Within HSE06, NiPtSi (space group F4̄3m, #216) (on the lattice of PtPdSi) (remark: doubtful) is found to have a D(E) averaged from about 0.2 eV below to about 0.2 eV above EF of 0.412 states/eV per atom and a maximum local spin moment of 0.016 μB.